Computed values

Task: estimate the r2SCAN result for GeAs4O12 (space group Pbcn).
Answer: density 4.38 g cm⁻³, energy above the lowest-energy combination of other phases 49 meV per atom and atomisation energy per atom 4.19 eV atom⁻¹

Q: What does r2SCAN give for AuYCaSe3 (space group Cmcm, #63)?
A: The effective mass of electrons is 0.48 m₀.

Task: estimate the r2SCAN result for SnLaO (space group P4/nmm, #129).
Answer: electronic density of states at the Fermi level N(E_F) 0.21 per eV per atom

Task: estimate the r2SCAN result for Pt2Yb2Li (space group Immm, #71).
Answer: electric field gradient (EFG) V_zz at lithium nuclei 0.20 ×10²¹ V/m², EFG asymmetry parameter η at the Li site 0.93, magnitude of e²qQ/h at the Li site 0.196 MHz and highest NQR transition frequency for Li 0.111 MHz

Q: What does r2SCAN give for SnZn4Au3Ca2 (space group P-4m2, #115)?
A: The L* is 87, the CIELAB red-green coordinate a* is -5, the yellowness (b*) is 4 and the CIELAB chroma C* is 6.

Task: estimate the r²SCAN+rVV10 result for AlBS3 (space group Cmc21, #36).
Answer: elastic tensor component C11 201 GPa, elastic tensor component C12 14.8 GPa, elastic tensor component C13 28.0 GPa, elastic tensor component C22 45.2 GPa, elastic tensor component C23 8.8 GPa and elastic tensor component C33 226 GPa

Q: What does PBEsol give for Sr2Bi2O7 (space group Imma) (-1% biaxial strain in the (010) plane)?
A: The strain energy is 1.792 meV per atom and the average in-plane stress (tensile positive) is -1.921 GPa.

Task: estimate the r2SCAN result for Zn2Pd2SrBa (space group P-3m1, #164).
Answer: elastic tensor component C11 88.5 GPa, elastic tensor component C12 55.3 GPa, elastic tensor component C13 33.8 GPa, elastic tensor component C33 58.3 GPa, elastic tensor component C44 23.5 GPa and elastic tensor component C14 1.0 GPa